formula, space group, method, result
LaAs₂, Cmce, PBE+D3(BJ), unit cell volume 587.9 Å³; number of formula units Z 8
KCdP, P4/nmm, DFT (r2SCAN), volume of the unit cell 154.4 Å³; number of atoms in the cell 6
In₂AlPAs₂, Imm2, DFT (r2SCAN), unit cell volume 306.4 Å³; number of formula units Z 2
Hf₂CN, Cm, SevenNet-l3i5 (machine-learned potential), volume of the conventional unit cell 291.2 Å³; number of formula units Z 6
Pb₃Se₂Te, C2/m, DFT (LDA), conventional cell volume 699.5 Å³; number of atoms in the cell 24
YInSe₃, R3m, r2SCAN+rVV10, "unit cell volume (hexagonal axes, 15 atoms) 429.1 Å³"
Th3GeO8, I-42m, hybrid DFT (HSE06), conventional cell volume (24 atoms) 337.4 Å³
ZnLaSn, I4/mmm, vdW-DF-C09, unit cell volume (Z = 4) 305.9 Å³
TiRuAuPt, Pmmm, DFT (r2SCAN), cell volume V (Z = 1) 60.34 Å³
Ti₄C₃O, Cmmm, PBEsol+U, unit cell volume (Z = 2) 159.5 Å³
B2 VRu, Pm-3m, DFT (LDA), unit-cell volume (2 atoms) 25.70 Å³
Zr₃Si₃N₈, P6̄, PET-OMat-S (machine-learned potential), unit cell volume 193.5 Å³; number of atoms in the cell 14
Ra3CoO5, R3c, r2SCAN+U, volume of the conventional unit cell (hexagonal axes) 1049 Å³; number of atoms in the cell 54
CdMg₇S₆Se₂, P3m1, DFT (r2SCAN), unit-cell volume (16 atoms) 380.9 Å³
double perovskite Sr₂DySbO₆, -, DFT (r2SCAN), unit-cell volume 281.2 Å³; number of atoms in the cell 20; volume per atom 14.06 Å³
Pu2Co, P-62m, DFT-PBEsol, cell volume 173.6 Å³; number of formula units Z 3; volume per atom 19.29 Å³
ZrSiO4, Pmn21, SCAN, cell volume V 122.9 Å³; number of atoms in the cell 12
FePtCu2, P4mm, r2SCAN+rVV10, conventional cell volume 50.36 Å³; number of atoms in the cell 4
HfPtSi, P-62m, PET-OMAD-S (machine-learned potential), volume of the conventional unit cell 142.9 Å³; number of formula units Z 3
In₂Ga₂SbAs₃, Cm, PET-OMat-S (machine-learned potential), unit-cell volume (16 atoms) 450.4 Å³
BaRu₄Sb₁₂, Im3̄, DFT (r2SCAN), unit-cell volume 824.8 Å³; number of atoms in the cell 34
KGaTe₂, I4̄2d, DFT (r2SCAN), unit-cell volume 582.4 Å³; number of atoms in the cell 16
YTi₂Al₅, I4/mmm, DFT (r2SCAN), volume of the unit cell (Z = 2) 282.7 Å³
BaCd₂P₂, P3̄m1, DFT (LDA), volume of the conventional unit cell 119.9 Å³; number of atoms in the cell 5